## SrNiF6 (R-3m)
r2SCAN results
volume of the conventional unit cell (hexagonal axes): 289.7 Å³
number of formula units Z: 3

## Na2CdGeTe2Se2 (C2)
PET-OMAD-S (machine-learned potential) results
cell volume V (16 atoms): 443.4 Å³

## ThRu2P2 (Pnma)
r2SCAN results
unit cell volume: 328.6 Å³
number of atoms in the cell: 20

## CsK5Sb2 (P3m1)
SCAN+rVV10 results
unit-cell volume: 353.7 Å³
number of atoms in the cell: 8
volume per atom: 44.21 Å³